Fe₁₅Mn (Pm3̄m) | DFT-r2SCAN | electrons per atom (filled shells, Mn 3d): 5.5 | band centre from the Fermi level (filled shells, Mn 3d): -3.84 eV | electrons per atom (filled shells, Fe 3d): 6.8 | band centre from the Fermi level (filled shells, Fe 3d): -2.44 eV
Cu₄Pt₇Fe (C2/m) | DFT-r2SCAN | electrons per atom (filled shells, Fe 3d): 6.4 | band centre from the Fermi level (filled shells, Fe 3d): -4.15 eV | electrons per atom (filled shells, Pt 5d): 9.1 | band centre from the Fermi level (filled shells, Pt 5d): -3.42 eV | electrons per atom (filled shells, Cu 3d): 9.7 | band centre from the Fermi level (filled shells, Cu 3d): -2.54 eV
anti-K2NiF4-type Ca₄As₂O | DFT-r2SCAN | electrons per atom (filled shells, As 4s): 1.8 | band centre from the valence band top (filled shells, As 4s): -9.38 eV | electrons per atom (filled shells, As 4p): 5.0 | band centre from the valence band top (filled shells, As 4p): -1.28 eV | electrons per atom (filled shells, O 2p): 5.4 | band centre from the valence band top (filled shells, O 2p): -3.74 eV
NiMg₂Ba (Cmcm) | DFT-r2SCAN | electrons per atom (filled shells, Ba 5p): 6.0 | band centre from the Fermi level (filled shells, Ba 5p): -13.88 eV | electrons per atom (filled shells, Ni 3d): 9.2 | band centre from the Fermi level (filled shells, Ni 3d): -1.30 eV
Cs4CeAc3Se8 (R-3m) | r2SCAN+rVV10 | electrons per atom (filled shells, Cs 5p): 6.0 | band centre from the valence band top (filled shells, Cs 5p): -9.15 eV | electrons per atom (filled shells, Ce 5d): 1.6 | electrons per atom (filled shells, Ce 4f): 1.2 | band centre from the valence band top (filled shells, Ce 4f): -0.19 eV | electrons per atom (filled shells, Ac 6d): 1.8
PtGe₁₃Si₁₇P (P1) | DFT-r2SCAN | electrons per atom (filled shells, Si 3p): 2.7 | band centre from the Fermi level (filled shells, Si 3p): -4.13 eV | electrons per atom (filled shells, P 3p): 3.6 | band centre from the Fermi level (filled shells, P 3p): -4.59 eV
Cu3PtO6 (P1) | r2SCAN+U | electrons per atom (filled shells, Cu 3d): 9.1 | band centre from the Fermi level (filled shells, Cu 3d): -4.20 eV | electrons per atom (filled shells, Pt 5d): 7.4 | band centre from the Fermi level (filled shells, Pt 5d): -4.28 eV | electrons per atom (filled shells, O 2p): 5.0 | band centre from the Fermi level (filled shells, O 2p): -3.72 eV
Sn₂Y₄Ge (C2/m) | DFT-r2SCAN | electrons per atom (filled shells, Ge 4s): 1.4 | band centre from the Fermi level (filled shells, Ge 4s): -8.44 eV | electrons per atom (filled shells, Ge 4p): 3.1 | band centre from the Fermi level (filled shells, Ge 4p): -2.13 eV
C₉H₁₂N₂O₆ (P1) | r2SCAN+rVV10 | electrons per atom (filled shells, N 2p): 3.5 | band centre from the valence band top (filled shells, N 2p): -6.14 eV
VCuRb₂Br₆ (P3̄m1) | r2SCAN+U+rVV10 | electrons per atom (filled shells, Rb 4p): 6.0 | band centre from the Fermi level (filled shells, Rb 4p): -10.94 eV | electrons per atom (filled shells, Cu 3d): 9.8 | band centre from the Fermi level (filled shells, Cu 3d): -1.13 eV | electrons per atom (filled shells, V 3d): 3.5 | band centre from the Fermi level (filled shells, V 3d): -2.75 eV
monoclinic Ga2S3 (Cc) | DFT-r2SCAN | electrons per atom (filled shells, Ga 4s): 1.0 | band centre from the valence band top (filled shells, Ga 4s): -7.77 eV | electrons per atom (filled shells, Ga 4p): 1.6 | electrons per atom (filled shells, S 3p): 4.6 | band centre from the valence band top (filled shells, S 3p): -2.79 eV
Co₂CaSi₄O₁₂ (C2) | r2SCAN+U | electrons per atom (filled shells, Co 3d): 6.7 | band centre from the valence band top (filled shells, Co 3d): -4.67 eV | electrons per atom (filled shells, Si 3p): 0.9 | band centre from the valence band top (filled shells, Si 3p): -4.75 eV | electrons per atom (filled shells, O 2p): 5.2 | band centre from the valence band top (filled shells, O 2p): -2.94 eV